compound; space group; case; functional; remark; result
CoN (cobalt mononitride); Fm-3m, No. 225; -; r²SCAN; -; "mass density 7.696 g/cm^3; mean nearest-neighbour distance 1.989 Å; unit-cell parameter a 3.978 Å; shortest distance between cobalt and a neighbouring atom 1.989 Å"
Ba2TbOsO6; Fm-3m; -; HSE; 4f levels left out; calculated band gap 1.9 eV
Ag2CdSiSe2S2; C2; S vacancy; r²SCAN with HSE06 band edges; -; "E(2+/0) - E_VBM 0.32 eV; E_CBM - E(2+/0) 1.40 eV; E(0/-) - E_VBM 1.51 eV; E_CBM - E(0/-) 0.20 eV"
Co2Pd11In3S2; I4/mmm, No. 139; -; r²SCAN; -; "mass density 10.25 g/cm^3; signed distance to the hull of all other phases (positive above) 71 meV atom⁻¹; atomisation energy per atom 4.14 eV/atom; Fermi-level density of states 0.41 per eV per atom"
Sr2CaP2; Ibam, No. 72; Cr on the Ca site; r²SCAN+rVV10 with HSE06 band edges; -; emission FWHM at 300 K for hole capture in charge state -1 0.34 eV
LaNi4Ag; F-43m, No. 216; -; GGA-PBEsol; -; calculated band gap 0.0 eV
PtSe1.771S0.229; P-3m1; random alloy; HSE; -; calculated band gap 0.2 eV
cubic carbon(100) with a titanium(0001) overlayer, lattice match 4; -; -; r²SCAN+rVV10 with HSE06 band edges; this method failed a lab check: a barrier's change between two metals on one substrate; "n-type Schottky barrier 3.68 eV; p-type Schottky barrier 1.62 eV"
kyawthuite (bismuth antimonate); C2/c, No. 15; at 600 kelvin; r²SCAN; -; "lattice heat conductivity 3.8 W/m-K; lattice thermal conductivity κ_l in the absence of isotopic disorder 3.8 W/m-K; polycrystalline lattice thermal conductivity (100 nm grain size) 3.0 W/m-K; lattice thermal diffusivity (D_lat) 1.3 mm²/s; C_V/V 2.92 MJ/(m³ K); heat-capacity-weighted phonon–phonon linewidth in per cent of frequency 3.3"
Sr2Pd4ZnPb3; P-4m2, No. 115; -; HSE; -; calculated band gap 0.0 eV
CsMnGa2(PO4)3·2H2O; C2/c, No. 15; -; HSE; -; maximum absolute site-projected moment within Mn spheres 4.20 Bohr magnetons
Sr2ReO3N; Cmcm, No. 63; -; r²SCAN; -; "magnetic moment on the rhenium atom 0.19 Bohr magnetons; magnetic moment on the nitrogen atom -0.04 Bohr magnetons"